Computed values

compound	symmetry	case	functional	theoretical band gap E$_{g}$ [eV]
ordered Mg$_{0.5}$Hg$_{0.5}$Se	Cm, No. 8	-	HSE	1.50
ordered Mg$_{0.2}$Hg$_{0.8}$S$_{0.8}$Se$_{0.2}$	R3m, No. 160	-0.8% biaxial strain parallel to (0001)	HSE	0.77